Calculated properties

[optB88-vdW] tetragonal ordered Sn₀.₅Si₀.₅O₂ (space group I4̄): average volume per atom = 17 Å³/atom